crystal; symmetry; system; theory; result
Zr3Ni; Cmcm, no. 63; -; DFT-r2SCAN; "EFG V_zz (Ni) 5.91 ×10²¹ V/m²; asymmetry parameter of the electric field gradient at Ni 0.10; unsigned quadrupole coupling constant (QCC) of Ni 23.2 MHz; highest zero-field quadrupole resonance frequency of the Ni nuclei 11.6 MHz"
NiIn3; Pnma, no. 62; -; DFT-r2SCAN; "L* (CIELAB colour) 85; a* value 3; CIE 1976 b* coordinate 0.00; CIELAB chroma C* 3"
Ba4SiCl4; C2/m, no. 12; (010) surface plane, 9.3 Å thick; DFT-PBEsol; surface electron affinity (EA) 1.9 eV
C14H18MgO6; P21/c; -; r2SCAN+rVV10; "C44 14.3 GPa; C55 7.8 GPa; C66 12.7 GPa; C15 4.1 GPa; C25 2.4 GPa; C35 -0.2 GPa"
Sc2ZrTiO; P4/mmm, no. 123; -; DFT-r2SCAN; "L* (CIELAB colour) 77; a* value 0.00; CIE 1976 b* coordinate 3; CIELAB chroma C* 3"
Nb3AlC2; P6_3/mmc, no. 194; (10-10) surface plane, outermost layer 0.5 Al (out of NbAl), subsurface Nb (out of NbC), C (out of NbC), NbAl0.5 (out of NbAl) and NbC; DFT-r2SCAN; work function 4.0 eV
P-4m2 InGaP2(112) [zincblende (110)] on P-43m Cu3NbSe4(110); -; -; r2SCAN+rVV10 with HSE06 band edges; "band offset VBM(InGaP2) − VBM(Cu3NbSe4) 0.0219 eV; band offset CBM(InGaP2) − CBM(Cu3NbSe4) -0.346 eV"
Sr2BeIrO6; Fm-3m; -; DFT-r2SCAN; atomic volume 11 Å³ per atom
WTeS; F-43m, no. 216; -; DFT-r2SCAN; "bare Drude plasma energy 2.04 eV; lowest plasmon energy 20.91 eV; total solar absorptance of an opaque surface 64 %; light transmittance τ_v of a 10 nm layer 50 %; average interband ε₂ between 800 and 2500 nm 14"
La2CoAgN; P4/mmm; -; r2SCAN + spin-orbit coupling; "orbital magnetic moment of cobalt with spins along the a axis 0.067 μ_B; orbital magnetic moment of nitrogen with spins along the a axis 0.002 μ_B"